Computed values

Formula  Symmetry  Case  experimental value  Method  Result
TiGa2  -  (001)-cut slab, about 12 Å thick, with Al for the outermost Ga  -  PBEsol+DMFT  γ 3.219 mJ/(mol K²)
Cu3In3O8  P21/c  -  -  r2SCAN  phonon entropy at 50 K 18 J/(mol K); phonon entropy at 100 K 70 J/(mol K); phonon entropy at 200 K 185 J/(mol K); phonon entropy at 298 K 283 J/(mol K); phonon entropy at 600 K 496 J/(mol K); phonon entropy at 1000 K 668 J/(mol K)
orthorhombic trimanganese carbide (Mn3C)  No. 62  -  heat capacity 93.51 J/(mol K) (298 K)  r2SCAN  isobaric heat capacity at 300 K 88.4 J/(mol K); specific heat c at T = 300 K 0.499 J g⁻¹ K⁻¹; electronic heat capacity 1.6 J/(mol K)
hexagonal Mn3Ge  No. 194  +0.8% uniaxial strain along [1-100]  unstrained Mn3Ge (phase not stated): Sommerfeld coefficient 22.48 mJ/(mol K²) (single crystal, fit over 2-15 K, low-temperature specific heat)  PBEsol+DMFT  γ 79.04 mJ/(mol K²)
cubic RuAl3  No. 223  -  -  r2SCAN  lowest zone-center optical phonon frequency (negative if imaginary) 144.3 cm-1; average linear CTE at 300 K 11.06 ppm/°C; Gruneisen gamma at 300 K 2.039; heat capacity at constant pressure (300 K) 90.80 J/(mol K); 298.15 K entropy 104.60 J/(mol K)
dinickel silicide (Ni2Si)  -  (100)-cut slab, about 8 Å thick  -  PBEsol+DMFT  γ 2.700 mJ/(mol K²)
tetragonal BaAg2Ta2O7  No. 139  -  -  r2SCAN  constant-volume heat capacity (Cv, 50 K) 66 J/(mol K); constant-volume heat capacity (Cv, 100 K) 132 J/(mol K); constant-volume heat capacity (Cv, 200 K) 211 J/(mol K); constant-volume heat capacity (Cv, 298 K) 247 J/(mol K); constant-volume heat capacity (Cv, 600 K) 283 J/(mol K); constant-volume heat capacity (Cv, 1000 K) 293 J/(mol K)
tetragonal NdNi2Ge2  No. 139  -  -  r2SCAN  constant-volume heat capacity (Cv, 50 K) 39.5 J/(mol K); constant-volume heat capacity (Cv, 100 K) 82.5 J/(mol K); constant-volume heat capacity (Cv, 200 K) 110.5 J/(mol K); constant-volume heat capacity (Cv, 298 K) 118.0 J/(mol K); constant-volume heat capacity (Cv, 600 K) 123.0 J/(mol K); constant-volume heat capacity (Cv, 1000 K) 124.0 J/(mol K)